Calculated properties

| Formula | Symmetry | Functional | Result |
|---|---|---|---|
| CaNiF6 | R-3, no. 148 | r2SCAN+U | F_vib including zero-point energy at 50 K 59 meV per atom; F_vib including zero-point energy at 100 K 56 meV per atom; F_vib including zero-point energy at 200 K 44 meV per atom; F_vib including zero-point energy at 298 K 24 meV per atom; F_vib including zero-point energy at 600 K -75 meV per atom; F_vib including zero-point energy at 1000 K -262 meV per atom |
| Sr5Ti2N6 | P-1, no. 2 | r2SCAN | computed band gap 1.90 eV |